Q: What does r2SCAN+rVV10 give for I4/mcm Mo5Si3(110) on P63/mmc BN(0001)?
A: The minimum interfacial distance is 3.34 Å and the interface dipole is 0.761 eV.

Task: estimate the r2SCAN+rVV10 result for C15 LuIr2 (110)/cubic InP (110).
Answer: minimum interfacial distance 2.29 Å and interface dipole 0.303 eV

Task: estimate the r2SCAN+rVV10 result for Fm-3m Co2FeAl(100) on I-4 ZnAl2Se4(100).
Answer: minimum interfacial distance 2.26 Å and interface dipole -1.65 eV

Task: estimate the r2SCAN+rVV10 result for cubic NiAl (110)/orthorhombic LaYO3 (001).
Answer: minimum interfacial distance 1.82 Å and interface dipole 2.15 eV

Task: estimate the r2SCAN+rVV10 result for tetragonal Ta3B2 (100)/tetragonal SnO2 (110).
Answer: minimum interfacial distance 1.46 Å and interface dipole -1.50 eV

Task: estimate the r2SCAN+rVV10 result for tetragonal Sr3Ti2O7 (001)/tetragonal Si3Ge (110) [diamond structure (100)].
Answer: minimum interfacial distance 1.68 Å and interface dipole -3.86 eV

Q: What does r2SCAN+rVV10 give for hexagonal Hf (10-10)/orthorhombic GeF2 (101)?
A: The minimum interfacial distance is 2.05 Å and the interface dipole is -0.0737 eV.

Task: estimate the r2SCAN+rVV10 result for P4/nmm Ta2Se(001) on Ia-3 Lu2O3(100).
Answer: minimum interfacial distance 1.97 Å and interface dipole 0.26 eV

Q: What does r2SCAN+rVV10 give for Pnma PtGe(011) on Pbcn MgTe2O5(010)?
A: The minimum interfacial distance is 1.91 Å and the interface dipole is 0.660 eV.

Q: What does r2SCAN+rVV10 give for Fm-3m LaSe(100) on R-3 ZnTiO3(0001)?
A: The minimum interfacial distance is 2.30 Å and the interface dipole is -0.88 eV.

Task: estimate the r2SCAN+rVV10 result for pyrite-type PdSb2 (111)/rhombohedral RbLuSe2 (10-14).
Answer: minimum interfacial distance 2.48 Å

Q: What does r2SCAN+rVV10 give for hexagonal Co (10-11)/rhombohedral MgTiO3 (0001), coincidence cell 2?
A: The minimum interfacial distance is 2.15 Å and the interface dipole is 2.15 eV.

Task: estimate the r2SCAN+rVV10 result for cubic DyH2 (111)/hexagonal MoTe2 (0001).
Answer: minimum interfacial distance 3.03 Å and interface dipole -1.10 eV

Task: estimate the r2SCAN+rVV10 result for Pnnm NiSb2(110) on Fm-3m Ba2MgWO6(110).
Answer: minimum interfacial distance 1.92 Å and interface dipole 0.796 eV

Q: What does r2SCAN+rVV10 give for tetragonal Mo2B (101)/pyrochlore La2Zr2O7 (110)?
A: The minimum interfacial distance is 1.98 Å and the interface dipole is 1.22 eV.

Q: What does r2SCAN+rVV10 give for 1T'-MoTe2 (001)/monoclinic SrSiO3 (10-1)?
A: The minimum interfacial distance is 2.52 Å and the interface dipole is 0.40 eV.

Task: estimate the r2SCAN+rVV10 result for P42/mnm TaO2(110) on Cmc21 Mg2PN3(100).
Answer: minimum interfacial distance 1.94 Å and interface dipole 0.924 eV

Task: estimate the r2SCAN+rVV10 result for Fm-3m ThP(100) on P63/mmc InGaO3(11-20).
Answer: minimum interfacial distance 2.34 Å and interface dipole -0.64 eV

Q: What does r2SCAN+rVV10 give for hexagonal CuScO2 (11-22)/orthorhombic Sr2In2O5 (100)?
A: The minimum interfacial distance is 1.78 Å.

Task: estimate the r2SCAN+rVV10 result for delafossite PtCoO2 (0001)/monoclinic ScTaO4 (110).
Answer: minimum interfacial distance 2.02 Å and interface dipole 0.83 eV

Task: estimate the r2SCAN+rVV10 result for Pnma TiSi(001) on P63/mmc MoS2(0001).
Answer: minimum interfacial distance 2.60 Å and interface dipole -0.75 eV

Q: What does r2SCAN+rVV10 give for orthorhombic Pd3S (001)/cubic Bi2Sn2O7 (110)?
A: The minimum interfacial distance is 2.16 Å.

Q: What does r2SCAN+rVV10 give for P63/mmc Be(10-10) on C2/c Ta2O5(110)?
A: The minimum interfacial distance is 1.60 Å and the interface dipole is 0.861 eV.

Task: estimate the r2SCAN+rVV10 result for fcc Au (110)/trigonal CaMg2N2 (10-11), coincidence cell 3.
Answer: minimum interfacial distance 2.13 Å and interface dipole 2.44 eV